{"formula": "ThAl", "sg": "Cmcm, #63", "xc": "r2SCAN meta-GGA", "energy above the convex hull [meV per atom]": 14, "cohesive energy per atom [eV atom⁻¹]": 5.13, "total DOS at the Fermi energy [per eV per atom]": 0.61, "Sommerfeld parameter γ from the bare DOS at EF [mJ/(mol K²)]": 2.88, "density ρ [g/cm³]": 7.96, "ΔHf (incl. SOC) [eV atom⁻¹]": -0.381, "expt.": "density = 8.111 g/cm³ (X-ray density)"}
{"formula": "Cu2SnP", "sg": "Pmmn", "xc": "r2SCAN meta-GGA", "energy above the convex hull [meV per atom]": 110, "cohesive energy per atom [eV atom⁻¹]": 3.59, "total DOS at the Fermi energy [per eV per atom]": 0.42, "Sommerfeld parameter γ from the bare DOS at EF [mJ/(mol K²)]": 3.96, "density ρ [g/cm³]": 7.05, "ΔHf (incl. SOC) [eV atom⁻¹]": 0.019}
{"formula": "BaRhSb", "sg": "P21/c, #14", "xc": "r2SCAN+rVV10", "energy above the convex hull [meV per atom]": 0.0, "cohesive energy per atom [eV atom⁻¹]": 4.53, "total DOS at the Fermi energy [per eV per atom]": 0.25, "Sommerfeld parameter γ from the bare DOS at EF [mJ/(mol K²)]": 1.80, "density ρ [g/cm³]": 7.16, "ΔHf (incl. SOC) [eV atom⁻¹]": -0.910}
{"formula": "Ti2Au6Zn", "sg": "C2/m, #12", "xc": "r2SCAN meta-GGA", "energy above the convex hull [meV per atom]": 39, "cohesive energy per atom [eV atom⁻¹]": 3.83, "total DOS at the Fermi energy [per eV per atom]": 0.41, "Sommerfeld parameter γ from the bare DOS at EF [mJ/(mol K²)]": 8.73, "density ρ [g/cm³]": 14.77, "ΔHf (incl. SOC) [eV atom⁻¹]": -0.374}
{"formula": "ScZr5N6", "sg": "C2/m, #12", "xc": "r2SCAN meta-GGA", "energy above the convex hull [meV per atom]": 7, "cohesive energy per atom [eV atom⁻¹]": 7.10, "total DOS at the Fermi energy [per eV per atom]": 0.28, "Sommerfeld parameter γ from the bare DOS at EF [mJ/(mol K²)]": 7.9, "density ρ [g/cm³]": 6.79}
{"formula": "Pd3Bi2Sb", "sg": "Cmcm, #63", "xc": "r2SCAN meta-GGA", "energy above the convex hull [meV per atom]": 0.0, "cohesive energy per atom [eV atom⁻¹]": 3.58, "total DOS at the Fermi energy [per eV per atom]": 0.44, "Sommerfeld parameter γ from the bare DOS at EF [mJ/(mol K²)]": 6.24, "density ρ [g/cm³]": 10.84, "ΔHf (incl. SOC) [eV atom⁻¹]": -0.310}
{"formula": "Pd8AgSn2", "sg": "Immm, #71", "xc": "r2SCAN meta-GGA", "energy above the convex hull [meV per atom]": 43, "cohesive energy per atom [eV atom⁻¹]": 4.18, "total DOS at the Fermi energy [per eV per atom]": 0.33, "Sommerfeld parameter γ from the bare DOS at EF [mJ/(mol K²)]": 8.5, "density ρ [g/cm³]": 10.91, "ΔHf (incl. SOC) [eV atom⁻¹]": -0.335}
{"formula": "Mg2Pt2Sn", "sg": "Immm, #71", "xc": "r2SCAN meta-GGA", "energy above the convex hull [meV per atom]": 114, "cohesive energy per atom [eV atom⁻¹]": 4.30, "total DOS at the Fermi energy [per eV per atom]": 0.35, "Sommerfeld parameter γ from the bare DOS at EF [mJ/(mol K²)]": 4.10, "density ρ [g/cm³]": 9.89, "ΔHf (incl. SOC) [eV atom⁻¹]": -0.661}
{"formula": "Cs2Sb3O8", "sg": "C2/m, #12", "xc": "r2SCAN meta-GGA", "energy above the convex hull [meV per atom]": 111, "cohesive energy per atom [eV atom⁻¹]": 4.01, "total DOS at the Fermi energy [per eV per atom]": 0.13, "Sommerfeld parameter γ from the bare DOS at EF [mJ/(mol K²)]": 3.9, "density ρ [g/cm³]": 5.18, "ΔHf (incl. SOC) [eV atom⁻¹]": -1.564}
{"formula": "Mg4Ta3NbN8", "sg": "R-3m, #166", "xc": "r2SCAN meta-GGA", "energy above the convex hull [meV per atom]": 99, "cohesive energy per atom [eV atom⁻¹]": 5.98, "total DOS at the Fermi energy [per eV per atom]": 0.28, "Sommerfeld parameter γ from the bare DOS at EF [mJ/(mol K²)]": 10.6, "density ρ [g/cm³]": 8.44, "ΔHf (incl. SOC) [eV atom⁻¹]": -1.257}
{"formula": "CaYRh4Ge4", "sg": "P4/mmm", "xc": "r2SCAN meta-GGA", "energy above the convex hull [meV per atom]": 3, "cohesive energy per atom [eV atom⁻¹]": 5.26, "total DOS at the Fermi energy [per eV per atom]": 0.40, "Sommerfeld parameter γ from the bare DOS at EF [mJ/(mol K²)]": 9.5, "density ρ [g/cm³]": 7.83}
{"formula": "Zr2ZnIn3", "sg": "Cmmm, #65", "xc": "r2SCAN meta-GGA", "energy above the convex hull [meV per atom]": 3, "cohesive energy per atom [eV atom⁻¹]": 3.74, "total DOS at the Fermi energy [per eV per atom]": 0.41, "Sommerfeld parameter γ from the bare DOS at EF [mJ/(mol K²)]": 5.82, "density ρ [g/cm³]": 7.87}
{"formula": "La2CeP3", "sg": "P-3m1, #164", "xc": "r2SCAN+rVV10", "energy above the convex hull [meV per atom]": 0.0, "cohesive energy per atom [eV atom⁻¹]": 5.70, "total DOS at the Fermi energy [per eV per atom]": 0.60, "Sommerfeld parameter γ from the bare DOS at EF [mJ/(mol K²)]": 8.52, "density ρ [g/cm³]": 5.25}
{"formula": "Sr2Au7In", "sg": "P-4m2, #115", "xc": "r2SCAN meta-GGA", "energy above the convex hull [meV per atom]": 39, "cohesive energy per atom [eV atom⁻¹]": 3.53, "total DOS at the Fermi energy [per eV per atom]": 0.38, "Sommerfeld parameter γ from the bare DOS at EF [mJ/(mol K²)]": 8.9, "density ρ [g/cm³]": 12.02, "ΔHf (incl. SOC) [eV atom⁻¹]": -0.537}
{"formula": "NH4InI3", "sg": "Pmm2, #25", "xc": "r2SCAN+rVV10", "energy above the convex hull [meV per atom]": 44, "cohesive energy per atom [eV atom⁻¹]": 2.83, "total DOS at the Fermi energy [per eV per atom]": 0.11, "Sommerfeld parameter γ from the bare DOS at EF [mJ/(mol K²)]": 2.43, "density ρ [g/cm³]": 3.89, "ΔHf (incl. SOC) [eV atom⁻¹]": -0.478}
{"formula": "Ba2Au7Ga2", "sg": "C2/m, #12", "xc": "r2SCAN meta-GGA", "energy above the convex hull [meV per atom]": 85, "cohesive energy per atom [eV atom⁻¹]": 3.57, "total DOS at the Fermi energy [per eV per atom]": 0.31, "Sommerfeld parameter γ from the bare DOS at EF [mJ/(mol K²)]": 7.9, "density ρ [g/cm³]": 10.99, "ΔHf (incl. SOC) [eV atom⁻¹]": -0.501}